{"compound": "CuCoS₂", "space_group": "#11", "method": "DFT (PBEsol)", "bulk elastic modulus [GPa]": 118}
{"compound": "Y2Fe17C3", "space_group": "R-3m", "method": "r2SCAN meta-GGA", "Y-site V_zz [×10²¹ V/m²]": 7.96, "Y-site field-gradient asymmetry parameter": 0.00, "C-site V_zz [×10²¹ V/m²]": 0.74, "C-site field-gradient asymmetry parameter": 0.37}
{"compound": "TiNb2", "space_group": "P21/m", "system": "spin-orbit: if heavy", "method": "r2SCAN with the coupling to phonons", "r2SCAN electronic specific heat coefficient γ, including any spin-orbit correction [mJ/(mol K²)]": 19.14}
{"compound": "DyCrO₃", "space_group": "#62", "method": "r2SCAN+U", "remark": "4f moments left out", "net magnetization [μB/atom]": 0.00}
{"compound": "Sn3SbTe2", "space_group": "Pnma", "method": "r2SCAN meta-GGA", "formation energy from the elements [eV/atom]": -0.15}
{"compound": "Ca₉Y₃Co₄O₂₄", "space_group": "#1", "method": "r2SCAN+U", "cell volume per atom [Å³/atom]": 12.4}
{"compound": "SrPt₂In₅", "space_group": "#71", "method": "r2SCAN meta-GGA", "interband contribution to ε_2 at 3 eV": 10, "interband contribution to ε_2 at 5 eV": 5.0}
{"compound": "scheelite-type YAsO₄", "space_group": "#88", "method": "DFT-LDA", "elastic Debye temperature θ_D [K]": 563.5}
{"compound": "La₂CuRhO₆", "space_group": "#2", "method": "r2SCAN+U", "Rh 4d electron count per atom (filled states)": 7.0, "barycentre of the filled part of the Rh 4d band referenced to the Fermi energy [eV]": -3.38, "O 2p electron count per atom (filled states)": 4.9, "barycentre of the filled part of the O 2p band referenced to the Fermi energy [eV]": -3.29}
{"compound": "LiCrS₂", "space_group": "#164", "method": "HSE06 hybrid DFT", "calculated minimum direct band gap [eV]": 2.77}
{"compound": "MgGa₂SnAs₄", "space_group": "#121", "system": "Hᵢ, in the growth that favours it most", "method": "r2SCAN+rVV10 with HSE06 band edges", "charge-state +1 formation energy (E_F at the VB maximum) [eV]": 1.09, "charge-state -1 formation energy (E_F at the VB maximum) [eV]": 2.81}
{"compound": "SrMgZn₂Ga₂", "space_group": "#164", "method": "r2SCAN meta-GGA", "plasma frequency [eV]": 4.93, "v_F,rms [×10⁵ m/s]": 7.81, "ρλ [×10⁻¹⁶ Ω m²]": 16.6, "ω_p,min [eV]": 4.47, "largest principal plasma frequency [eV]": 5.14, "ρλ product along the best axis [×10⁻¹⁶ Ω m²]": 15.4}